Simulation summary

formula	space group	system	functional	relative change in the (0001) interplanar spacing [%]
Mg3N2	P63/mmc	biaxial ε_∥ = +3%, (0001) plane	r2SCAN	-1.343
Ga3Al4P6As	R3m	+3.6% biaxial strain in the (0001) plane	HSE06	-1.453